* SrRh2Ga2 [Fddd], dilute Si solute: r2SCAN (remark: it replaces Ga) heat of solution at saturation -0.06 eV, change of volume -2.3 Å³ per solute atom
* δ-TaN, dilute Zr_Ta center: r2SCAN heat of solution at saturation -0.63 eV, change of volume 2.6 Å³ per solute atom
* Mo3Al8 [C2/m, monoclinic], dilute Y solute: r2SCAN (remark: it replaces Al) heat of solution at saturation 2.05 eV, change of volume 14.8 Å³ per solute atom
* Yb3Pd [Pnma], dilute As solute: r2SCAN (remark: it replaces Pd) heat of solution at saturation 0.55 eV, change of volume 2.4 Å³ per solute atom
* Sr2CuMnO3S [P4/nmm, tetragonal], dilute Zr solute: r2SCAN (remark: it replaces Mn) heat of solution at saturation 0.68 eV, change of volume 16.0 Å³ per solute atom
* NbP [I41md], dilute N solute on P's site: r2SCAN heat of solution at saturation 1.82 eV, change of volume -10.1 Å³ per solute atom
* NiGe2 [Cmce, orthorhombic], dilute P solute: r2SCAN (remark: it replaces Ge) heat of solution at saturation 0.64 eV, change of volume -1.7 Å³ per solute atom
* YMoC2 [Pnma], dilute Ni solute: r2SCAN (remark: it replaces C) heat of solution at saturation 1.62 eV, change of volume 7.6 Å³ per solute atom
* MoRu3 [P-6m2, hexagonal], dilute Al solute: r2SCAN (remark: it replaces Ru) heat of solution at saturation 0.64 eV, change of volume 0.6 Å³ per solute atom
* FeNi8 [I4/mmm, tetragonal], dilute Bi solute: r2SCAN (remark: it replaces Fe) heat of solution at saturation 1.91 eV, change of volume 11.8 Å³ per solute atom
* zeta-Mn2N [Pbcn, orthorhombic], dilute Ni solute: r2SCAN (remark: it replaces Mn) heat of solution at saturation 1.33 eV, change of volume -2.8 Å³ per solute atom
* NbPd2 [Immm, orthorhombic], dilute Al solute: r2SCAN (remark: it replaces Pd) heat of solution at saturation 0.30 eV, change of volume 0.8 Å³ per solute atom
* Sc5Si3 [P6_3/mcm, hexagonal], dilute In solute: r2SCAN (remark: it replaces Si) heat of solution at saturation 0.42 eV, change of volume 10.7 Å³ per solute atom
* ThRhGa [P-62m], dilute Mn solute: r2SCAN (remark: it replaces Rh) heat of solution at saturation 0.22 eV, change of volume 1.3 Å³ per solute atom, solute moment 3.4 μB
* A15 Nb3Ge [Pm-3n, cubic], dilute Ta solute: r2SCAN (remark: it replaces Ge) heat of solution at saturation -0.96 eV, change of volume 4.1 Å³ per solute atom
* La2Ni2In [Pbam, orthorhombic], dilute Cu solute: r2SCAN (remark: it replaces Ni) heat of solution at saturation -0.04 eV, change of volume 3.7 Å³ per solute atom
* SrRu2P2 [I4/mmm], dilute Mg solute: r2SCAN (remark: it replaces Sr) heat of solution at saturation 0.92 eV, change of volume -4.9 Å³ per solute atom
* WGe2 [I4/mmm, tetragonal], dilute La solute: r2SCAN (remark: it replaces W) heat of solution at saturation 4.76 eV, change of volume 23.4 Å³ per solute atom
* NbRuP [Pnma, orthorhombic], dilute Zr solute: r2SCAN (remark: it replaces Nb) heat of solution at saturation 0.00 eV, change of volume 3.3 Å³ per solute atom
* Chevrel-phase Mo3S4, dilute Al solute: r2SCAN (remark: it replaces Mo) heat of solution at saturation 1.74 eV, change of volume 3.6 Å³ per solute atom
* Zr2Co2In [P4/mbm, tetragonal], dilute Sn solute: r2SCAN (remark: it replaces In) heat of solution at saturation 0.02 eV, change of volume -0.5 Å³ per solute atom
* HfPdSb [Pnma, orthorhombic], dilute Se solute: r2SCAN (remark: it replaces Sb) heat of solution at saturation 1.87 eV, change of volume -5.3 Å³ per solute atom
* Co2B [I4/mcm, tetragonal], dilute Ca_Co center: r2SCAN heat of solution at saturation 4.45 eV, change of volume 11.5 Å³ per solute atom
* B2 RuSi, dilute Cr solute: r2SCAN (remark: it replaces Si) heat of solution at saturation 0.01 eV, change of volume 1.2 Å³ per solute atom, solute moment 2.6 μB